DFT results

Au₂Al (space group Cmc2₁, orthorhombic)
functional: PET-OMat-S (machine-learned potential)
formation enthalpy: -0.33 eV atom⁻¹
observed: Au2Al (γ): formation enthalpy = -104.7 kJ/mol, or -0.3617 eV/atom

Sc2GaAlN4 (space group I-4), +0.8% biaxial strain in the (001) plane
functional: MACE-MPA-0 (machine-learned potential)
energy relative to the unstrained structure: 0.611 meV atom⁻¹
average in-plane normal stress (+ tensile, − compressive): 0.923 GPa

film of Pd(111) on cubic HfO₂(111)
functional: r²SCAN+rVV10 with HSE06 band edges
remark: this method failed a lab check: a barrier's change between two metals on one substrate
n-type barrier height: 2.76 eV
p-type barrier height: 2.68 eV

CoNi₆Ga (space group P4/mmm, tetragonal)
functional: MACE-MPA-0 (machine-learned potential)
formation enthalpy: -0.13 eV atom⁻¹

C₇H₈Cl₃N (space group P2₁/c, monoclinic)
functional: r²SCAN+rVV10
electric field gradient Vzz at N: 2.24 ×10²¹ V/m²
asymmetry parameter of the electric field gradient at N: 0.13
N NQCC (absolute value): 1.11 MHz
highest zero-field quadrupole resonance frequency of the N nuclei: 0.865 MHz

Ag3Po2Cl2 (space group C2/m)
functional: r²SCAN+rVV10
first-neighbor distance r(Ag–Cl): 2.66 Å
first-neighbor distance r(Ag–Po): 2.89 Å

VMo5 (space group Cmmm)
functional: r2SCAN
CIE L*: 82
CIELAB a* (+ red, − green): -1
CIELAB b*: 2
chroma in the CIE L*a*b* colour space: 2

Fm-3m Al(111) on R-3m BaGeF6(11-20)
functional: r²SCAN+rVV10
remark: this method failed a lab check: work of separation
work of interfacial separation: 0.285 J m⁻²

BaPt₅Ga₃ (space group Cmcm, orthorhombic)
functional: r2SCAN
free-carrier plasma frequency: 3.25 eV
rms Fermi velocity ⟨v_F²⟩^(1/2): 4.65 ×10⁵ m/s
product of resistivity and mean free path: 23.2 ×10⁻¹⁶ Ω m²
minimum plasma energy ħω_p: 2.89 eV
highest plasma frequency ωp in any direction: 3.64 eV
ρλ along the most favorable axis: 18.2 ×10⁻¹⁶ Ω m²

CaCrMnP₂ (space group I-4m2, tetragonal), ε_biax = -1.5% in the (100) plane
functional: PBEsol
volume per atom: 14.4 A^3/atom

YbPdIn₂ (010) (space group Cmcm, orthorhombic), top layer Yb, then 2 In
functional: r2SCAN
electron work function: 3.21 eV

Ca₃Au₄In (space group R-3m, rhombohedral)
functional: r2SCAN
mean atoms-in-molecules (AIM) charge on Ca: 1.41 e
mean atoms-in-molecules (AIM) charge on Au: -1.14 e
mean atoms-in-molecules (AIM) charge on In: 0.33 e

Co2NiSn (space group P4/mmm)
functional: r2SCAN
remark: doubtful: it relaxed to a cell whose proportions differ from the given one's by over 8%
density of states within about 0.2 eV of the Fermi energy: 0.825 states/eV per atom
Fermi-surface average of vF: 3.205 10⁵ m/s
spin polarization around the Fermi energy: -44.23 %
highest spin magnetic moment among all atomic sites: 1.718 Bohr magnetons

Lu₂Ge₂O₇ (space group P-1, triclinic), Geᵢ defect, Δμ at the growth limit of lowest defect ΔHf
functional: r²SCAN with HSE06 band edges
formation energy in the +4 charge state with the Fermi level at the valence band maximum: -7.36 eV
formation energy in the +3 charge state with the Fermi level at the valence band maximum: -4.16 eV
formation energy in the +2 charge state with the Fermi level at the valence band maximum: -2.51 eV
formation energy in the +1 charge state with the Fermi level at the valence band maximum: 1.14 eV
formation energy in the 0 charge state with the Fermi level at the valence band maximum: 4.27 eV
formation energy in the -1 charge state with the Fermi level at the valence band maximum: 8.96 eV

Sc₄GaTe₃ (space group P2/c, monoclinic)
functional: r2SCAN
shear modulus μ: 39.0 GPa
Young's modulus (Y): 97.4 GPa
ν: 0.25
ρ_calc: 5.32 g/cc
bulk modulus B: 64.5 GPa
universal anisotropy index A^U: 0.43

Cs₅PdAs₂ (space group P6₃/mmc, hexagonal)
functional: r²SCAN+rVV10
formation enthalpy: -0.47 eV atom⁻¹

LaYZn₂As₂O₂ (space group P4mm, tetragonal)
functional: HSE06
calculated minimum direct band gap: 1.58 eV
calculated band gap including spin-orbit coupling: 1.49 eV

Pb₄Ga₄GeS₁₂ (space group P-42₁c, tetragonal)
functional: r2SCAN
calculated energy gap: 2.68 eV
observed: band gap = 2.35 eV (tetragonal, approximate)

TlAuSe (space group Imma, orthorhombic)
functional: HSE06
calculated energy gap: 0.00 eV

WSTe (space group P6₃mc, hexagonal), two-dimensional crystal, thickness 1 layer
functional: PET-OMat-S+D3(BJ) (machine-learned potential)
cleaving energy: 0.62 J m⁻²

Ba2ZnWO6 (space group Fm-3m), holes
functional: r²SCAN + SOC
maximum power factor per unit relaxation time (PF/τ) at room temperature: 53 ×10¹⁰ W/(m K² s)
maximum power factor per unit relaxation time (PF/τ) at 600 K: 87 ×10¹⁰ W/(m K² s)
maximum power factor per unit relaxation time (PF/τ) at 900 K: 100 ×10¹⁰ W/(m K² s)

ZnTi₂(PO₄)₃ (space group R-3c, rhombohedral)
functional: HSE06
max. abs. magnetic moment per Ti atom (within atomic spheres): 0.36 Bohr magnetons

NaLi2Np3S6 (space group C2/m)
functional: r2SCAN
electron effective mass m*: 0.32 m₀

C₇H₁₂INO (space group P-1, triclinic)
functional: r²SCAN+rVV10
electron effective mass m*: 7.40 m₀